When Ruddlesden–Popper antiperovskite Br$_{3}$Li$_{7}$O$_{2}$ is calculated with r2SCAN, harmonic, the upper bound over lower bound of the lowest forbidden phonon frequency range (DFT-r2SCAN, 1 if there is none) is 1.08, the zero-point energy E$_{ZP}$ from r2SCAN phonons is 51.1 meV atom⁻¹ and the r2SCAN vibrational entropy at 298 K is 298 J/(mol K).

We ran r2SCAN, harmonic on Cu$_{2}$InZr [Fm$\bar{3}$m] and found that its upper bound over lower bound of the lowest forbidden phonon frequency range (DFT-r2SCAN, 1 if there is none) is 1, its zero-point energy E$_{ZP}$ from r2SCAN phonons is 25.6 meV atom⁻¹ and its r2SCAN vibrational entropy at 298 K is 149.2 J/(mol K).